Task: estimate the r²SCAN+rVV10 result for tetragonal AgMg2Se4Sn in I-42m.
Answer: mean atoms-in-molecules (AIM) charge on Ag 0.31 e, mean atoms-in-molecules (AIM) charge on Mg 1.65 e, mean atoms-in-molecules (AIM) charge on Sn 1.06 e and mean atoms-in-molecules (AIM) charge on Se -1.17 e